First-principles data

[r²SCAN] LiNi3 (No. 221): volume of the conventional unit cell (4 atoms) = 42.08 Å³
[SevenNet-l3i5 (machine-learned potential)] Cu2InScO4 (No. 164): volume of the unit cell = 108.9 Å³, number of formula units Z = 1
[GFN1-xTB (tight binding)] SiGe (No. 194): unit cell volume = 185.2 Å³, number of formula units Z = 4, volume per atom = 23.16 Å³
[GGA-PBE] ScInN2 (No. 123): volume of the unit cell = 49.23 Å³, number of atoms in the cell = 4
[PET-OMAD-S (machine-learned potential)] Pd3Ag (No. 139): cell volume (8 atoms) = 120.1 Å³
[r²SCAN] cubic sodium tungsten bronze Na3W4O12 (No. 204): volume of the conventional unit cell = 451.4 Å³, number of atoms in the cell = 38
[MACE-MPA-0 (machine-learned potential)] K3LiO2 (Pn-3m): cell volume (12 atoms) = 243.0 Å³
[GGA-PBE] Hf9MoMn3P (No. 194): unit-cell volume = 520.2 Å³, number of formula units Z = 2